Computed values

1. Cs3AuCdH4 in I4/mcm, tetragonal: r2SCAN+rVV10 unit-cell volume (Z = 4) 1031 Å³
2. GaSnTe2 in P4/mmm, tetragonal: GGA-PBEsol unit-cell volume 111.8 Å³, number of formula units Z 1, volume per atom 27.96 Å³
3. cubic spinel CdCr2O4: r2SCAN0 unit-cell volume 628.9 Å³, number of formula units Z 8
4. Zr2AgAuHg4 in Amm2: SOGGA unit-cell volume 311.4 Å³, number of formula units Z 2, volume per atom 19.46 Å³
5. Zr3Ti2C5 in C2/m, monoclinic: GGA-PBE unit-cell volume 239.2 Å³, number of formula units Z 2
6. SrPt3Cu2 in P6/mmm, hexagonal: r2SCAN+rVV10 unit-cell volume (Z = 1) 103.1 Å³
7. Re3MoTe8 in Pm, monoclinic: PBE+D3(BJ) unit-cell volume 291.9 Å³, number of formula units Z 1
8. CuPd2Sn in Fm-3m: GGA-PBEsol unit-cell volume 242.2 Å³, number of atoms in the cell 16
9. AlInN2 in R-3m, rhombohedral: GGA-PBE unit-cell volume (hexagonal axes) 128.6 Å³, number of formula units Z 3
10. Mg4CoSTe4 in I-4, tetragonal: r²SCAN unit-cell volume 597.9 Å³, number of formula units Z 2
11. Cu2InAlO4 in C2/m, monoclinic: GGA-PBEsol unit-cell volume (16 atoms) 189.4 Å³
12. Na2InRhSe4 in P2/m, monoclinic: HSE06 unit-cell volume 177.7 Å³, number of atoms in the cell 8
13. BaNi4PbSi2 in P-6m2: SevenNet-0 (machine-learned potential) unit-cell volume (Z = 1) 144.8 Å³
14. W3MoS8 in P-6m2, hexagonal: PET-MAD-S 1.6+D3(BJ) (machine-learned potential) unit-cell volume 215.2 Å³, number of formula units Z 1
15. MgAgBi in F-43m, cubic: LDA unit-cell volume 280.8 Å³, number of formula units Z 4
16. Mn3Co4Zn in R-3m, rhombohedral: r2SCAN+rVV10 unit-cell volume (hexagonal axes) 276.9 Å³, number of atoms in the cell 24
17. YO(OH) in Pmn2_1, orthorhombic: GGA-PBE unit-cell volume (8 atoms) 94.24 Å³
18. Sn6CSe2 in C2/m, monoclinic: TM unit-cell volume 420.1 Å³, number of atoms in the cell 18, volume per atom 23.34 Å³
19. 2-MnP4: LDA unit-cell volume 139.1 Å³, number of atoms in the cell 10, volume per atom 13.91 Å³
20. RhPd3Sn4 in Pm, monoclinic: r²SCAN unit-cell volume 153.2 Å³, number of formula units Z 1, volume per atom 19.15 Å³
21. Cs2NaCrF6 in R-3m, rhombohedral: GGA-PBE unit-cell volume (hexagonal axes) 1078 Å³, number of atoms in the cell 60, volume per atom 17.96 Å³
22. AsTeS2 in P1: r²SCAN unit-cell volume 266.2 Å³, number of atoms in the cell 8
23. WCoSi in F-43m, cubic: LDA unit-cell volume (Z = 4) 163.3 Å³
24. YNiIn in P-62m, hexagonal: r²SCAN unit-cell volume 180.1 Å³, number of atoms in the cell 9